| compound | symmetry | method | r2SCAN electron mean free path at 300 K [nm] |
|---|---|---|---|
| LaIr$_{2}$Ge$_{2}$ | P4/nmm | phonons alone in r²SCAN, at 300 K | 3.5 |
| CaBi$_{2}$ | I4$_{1}$/amd | phonons alone in r²SCAN, at 300 K | 6.6 |
| CaPd$_{5}$Ge | P4/mmm | phonons alone in r²SCAN, at 300 K | 25.5 |
| YNi$_{2}$Ga$_{5}$ | Immm | phonons alone in r²SCAN, at 300 K | 10.5 |